DFT results

At the PBE level, PdNiGeSi in #26 shows a cell volume V of 116.2 Å³ and a number of atoms in the cell of 8.
According to PET-OMAD-S (machine-learned potential), Al2PCl in #166 has a cell volume V (hexagonal axes) of 225.7 Å³ and a number of atoms in the cell of 12.
According to r2SCAN, RuAg2Cu3 in #156 has a cell volume V of 84.05 Å³ and a number of atoms in the cell of 6.
At the r2SCAN level, Zr8Ir5RhFe2 in Cm shows a cell volume V of 569.4 Å³ and a number of atoms in the cell of 32.
According to PBE, GaAlSb2 in #115 has a cell volume V of 121.6 Å³, a number of formula units Z of 1 and a volume per atom of 30.39 Å³.
According to rVV10, GeIn2S2Te2 in #160 has a cell volume V (hexagonal axes) of 564.3 Å³, a number of formula units Z of 3 and a volume per atom of 26.87 Å³.
According to PET-OMAD-S (machine-learned potential), AgBSn in P63/mmc has a cell volume V of 105.2 Å³ and a number of atoms in the cell of 6.
According to r2SCAN+rVV10, Cs2TeS2 in Imm2 has a cell volume V of 350.1 Å³ and a number of formula units Z of 2.
According to r2SCAN, Mg3GaP3 in #14 has a cell volume V of 605.4 Å³, a number of formula units Z of 4 and a volume per atom of 21.62 Å³.
At the r2SCAN level, MoRuGa2Si2 in #22 shows a cell volume V of 331.0 Å³ and a number of atoms in the cell of 24.
At the r2SCAN level, 15R-zinc(II) sulfide shows a cell volume V (hexagonal axes) of 587.2 Å³, a number of atoms in the cell of 30 and a volume per atom of 19.57 Å³.
At the HSE06 level, Ba2Pt2RhAuB4 in #21 shows a cell volume V (20 atoms) of 356.7 Å³.